Au3Sb [Cmcm] by r2SCAN → L* (CIELAB colour) 84, a* coordinate in CIELAB color space 2, b* coordinate in CIELAB colour space 3, CIELAB chroma C* 4
YMgPd5Si2 (yttrium magnesium palladium silicide) [P4/mmm, No. 123] by r2SCAN → L* (CIELAB colour) 82, a* coordinate in CIELAB color space -1, b* coordinate in CIELAB colour space 3, CIELAB chroma C* 3
Ru2GaGe [P4/mmm] by r2SCAN → L* (CIELAB colour) 72, a* coordinate in CIELAB color space -3, b* coordinate in CIELAB colour space -9, CIELAB chroma C* 10
In2SnAs3 [Imm2] by r2SCAN+rVV10 → L* (CIELAB colour) 67, a* coordinate in CIELAB color space -3, b* coordinate in CIELAB colour space 0.00, CIELAB chroma C* 3
Sr-Ag-Ga-Al compound SrAg2GaAl [P4/nmm, No. 129] by r2SCAN → L* (CIELAB colour) 90, a* coordinate in CIELAB color space -3, b* coordinate in CIELAB colour space 6, CIELAB chroma C* 7
NbRhIrPt [Pmmm] by r2SCAN → L* (CIELAB colour) 84, a* coordinate in CIELAB color space 0.00, b* coordinate in CIELAB colour space -1, CIELAB chroma C* 1
LaAl3Si2 (lanthanum aluminum silicide) [P6/mmm, No. 191] by r2SCAN → L* (CIELAB colour) 84, a* coordinate in CIELAB color space 3, b* coordinate in CIELAB colour space -2, CIELAB chroma C* 3
LaIr2Ge (lanthanum iridium germanide) [I41/amd, No. 141] by r2SCAN → L* (CIELAB colour) 77, a* coordinate in CIELAB color space -1, b* coordinate in CIELAB colour space 1, CIELAB chroma C* 1